| formula | symmetry | theory | theoretical energy difference ΔE (absorption onset minus band gap) [eV] | photon energy at which the direct absorption coefficient reaches 10 μm⁻¹ [eV] | α at 589 nm (direct transitions only) [per μm] | ideal solar conversion efficiency of a 0.5 micron thick PV cell without phonon-assisted absorption [%] |
|---|---|---|---|---|---|---|
| orthorhombic Mg2BaAs2 | Fddd, orthorhombic | r2SCAN+rVV10 shifted to the HSE06 gap | 0.25 | 2.49 | 2.1 | 23.7 |
| monoclinic VSeBr | C2/m, monoclinic | r2SCAN+rVV10 shifted to the HSE06 gap | 0.04 | 1.94 | 21 | 32.0 |